Computed values

Task: estimate the r²SCAN+D3(BJ) result for monoclinic Bi2AsSe2 (space group C2/m) (4 GPa).
Answer: largest Bi–ligand distance in the first coordination shell 3.025 Å and ΔV/V -8.290 %